Simulation summary

CeIn3 (Pm-3m)
functional: r2SCAN+D4
remark: in its own antiferromagnetic order
total magnetic moment per formula unit: 0.00 μ_B

MnPt4Ni4 (I4/mmm)
functional: AM05
total magnetic moment: 6.47 μB per formula unit

double perovskite Ba2ZnOsO6
functional: DFT-r2SCAN
total magnetic moment per formula unit: 2.0 μB

Tl3In3Al2S8 (Cc)
functional: r2SCAN+rVV10
net moment per formula unit: 0.00 μB

HfFe2Pd5 (I4/mmm)
functional: DFT-r2SCAN
net moment: 7.4 μB/formula unit

Ba2RhO4 (I4_1/acd)
functional: DFT-r2SCAN
net magnetic moment: 1.00 μB per formula unit

YNiSb (P63mc)
functional: DFT-PBE
total magnetic moment per formula unit: 0.00 μ_B

Be10B3C2 (I4/mmm)
functional: DFT-r2SCAN
net moment: 0.00 μB/formula unit

Ti3B4N (R-3m)
functional: DFT-r2SCAN
net magnetic moment: 0.00 μB/formula unit

IrCoCuAl (F-43m)
functional: DFT-r2SCAN
remark: another spin order may be lower
net moment: 1.48 μB/formula unit

Pt5CdP (P4/mmm)
functional: DFT-r2SCAN
total magnetic moment per formula unit: 0.00 μB

NpMn2Ge2 (I4/mmm)
functional: DFT-r2SCAN
remark: not the ground state
net moment: 11.60 μB/formula unit